Simulation summary

[r2SCAN+rVV10 with HSE06 band edges] SiC(100) (F4̄3m) covered by orthorhombic PtGeSe(010): valence band offset of PtGeSe with respect to SiC = 1.44 eV, conduction band offset of PtGeSe with respect to SiC = 0.116 eV